Task: estimate the r²SCAN result for I$_5$La$_2$Na$_2$O$_2$ in C2/m.
Answer: net spin moment 0.00 μ_B/atom

Q: What does r²SCAN give for CuLuOsZr in P4/nmm?
A: The mean atomic volume is 18.1 Å³/atom.

Task: estimate the r²SCAN result for Cl$_3$H$_3$NP in Cm.
Answer: D$_{calc}$ 1.69 g/cc, decomposition energy (negative if stable) 125 meV/atom and cohesion energy 2.96 eV per atom

Q: What does r²SCAN give for Li$_3$Pt$_4$Sc$_4$Si$_4$ in P-43m?
A: The enthalpy of formation is -1.01 eV per atom.

Q: What does r²SCAN give for CsLiO$_6$Os$_2$ in P6$_3$/mmc?
A: The net spin moment is 0.00 μ_B/atom.

Task: estimate the GGA-PBEsol result for full-Heusler Pt$_2$ScSn (remark: without LO-TO splitting).
Answer: highest optical phonon frequency at Γ 211 cm^-1

Task: estimate the HSE result for AgClI$_2$ in Cmc2$_1$.
Answer: calculated direct band gap 1.74 eV

Q: What does LDA give for Al2Ga2P3N in Cm (2 + 2 superlattice)?
A: The mean nearest-neighbor distance d$_{NN}$(Ga) is 2.072 Å and the mean nearest-neighbor distance d$_{NN}$(Al) is 1.963 Å.